Formula; Symmetry; Case; Theory; Result
TiPd₂; I4/mmm; uniaxial strain ε = +1% along [100]; vdW-DF2; wavenumber of the lowest-lying optical phonon at the Brillouin zone centre (negative if imaginary) 112.7 1/cm
Pt4Ni5PdCu2; I4mm; -; MACE-MPA-0 (machine-learned potential); "aggregate shear-wave velocity VS 2.406 km/s; Debye temperature from elastic constants 339.9 K"
VMo₅Ge₂; P-4m2; -; r²SCAN; "unit-cell edge length a 4.924 angstrom; lattice parameter c 4.851 angstrom"
CsNaAuBi; Ama2; -; GGA-PBEsol; computed minimum direct band gap 0.510 eV
In6WO12; R-3; +2.4% biaxial strain in the (10-10) plane; DD-RSH-CAM; computed minimum direct band gap 4.298 eV
Cd₂MgS₂Te; Imm2; -; TPSS; computed bandgap 1.23 eV
Cs₄Np₃O₁₀; I4/mmm; 237Np Mössbauer spectrum; r²SCAN; ⟨δ⟩ relative to NpAl₂ -39 mm/s
LiBa₂PtO₆; Fm-3m; -; r²SCAN; "me* (DOS) 0.87 m_e; conduction band effective density of states Nc at 300 K 2e+19 cm⁻³; energy separation to the next conduction band of the same spin 0.45 eV; hole effective mass 2.7 m_e; effective hole mass for density of states calculations 4.5 m_e; valence band effective density of states Nv at 300 K 2.4e+20 cm⁻³"